First-principles data

AgCu2Sc2 [P4/mbm, No. 127]
functional: r2SCAN meta-GGA
interband ε2 (3 eV): 8.4
interband ε2 (5 eV): 5.9

GaFe4Zr [F-43m, No. 216]
functional: r2SCAN meta-GGA
interband ε2 (0.5 eV): 87
interband ε2 (0.75 eV): 79
interband ε2 (1 eV): 45
interband ε2 (1.25 eV): 27
interband ε2 (1.5 eV): 30
interband ε2 (2 eV): 25

BaSr2Ag2 [P21/m]
functional: r2SCAN meta-GGA
interband ε2 (0.5 eV): 46
interband ε2 (0.75 eV): 33
interband ε2 (1 eV): 29
interband ε2 (1.25 eV): 24
interband ε2 (1.5 eV): 17
interband ε2 (2 eV): 8.6

Ni3Ba2 [P-3m1, No. 164]
functional: r2SCAN+rVV10
interband ε2 (0.5 eV): 56
interband ε2 (0.75 eV): 41
interband ε2 (1 eV): 27
interband ε2 (1.25 eV): 16
interband ε2 (1.5 eV): 12
interband ε2 (2 eV): 9.6

ZrCo2Si2 [I4/mmm]
functional: r2SCAN meta-GGA
interband ε2 (3 eV): 11
interband ε2 (5 eV): 8.7

ZnPtBa2 [Amm2, No. 38]
functional: r2SCAN meta-GGA
interband ε2 (0.5 eV): 39
interband ε2 (0.75 eV): 33
interband ε2 (1 eV): 22
interband ε2 (1.25 eV): 18
interband ε2 (1.5 eV): 16
interband ε2 (2 eV): 11

Ti2Ni2Pt2ZnAl [P-4m2]
functional: r2SCAN meta-GGA
interband ε2 (3 eV): 19
interband ε2 (5 eV): 7.4

AlZrIr2 [I4/mmm, No. 139]
functional: r2SCAN meta-GGA
interband ε2 (3 eV): 18
interband ε2 (5 eV): 14

Hf8CN4 [R-3m, No. 166]
functional: r2SCAN meta-GGA
interband ε2 (0.5 eV): 33
interband ε2 (0.75 eV): 27
interband ε2 (1 eV): 32
interband ε2 (1.25 eV): 30
interband ε2 (1.5 eV): 23
interband ε2 (2 eV): 19

CdBiSb [P1]
functional: r2SCAN+rVV10
interband ε2 (3 eV): 11
interband ε2 (5 eV): 4.1

Pt2Ba6NBr3 [C2/m, No. 12]
functional: r2SCAN+rVV10
interband ε2 (0.5 eV): 27
interband ε2 (0.75 eV): 5.3
interband ε2 (1 eV): 2.9
interband ε2 (1.25 eV): 1.8
interband ε2 (1.5 eV): 1.3
interband ε2 (2 eV): 0.96

BaZnGa2Sn [Imm2]
functional: r2SCAN meta-GGA
interband ε2 (3 eV): 17
interband ε2 (5 eV): 5.4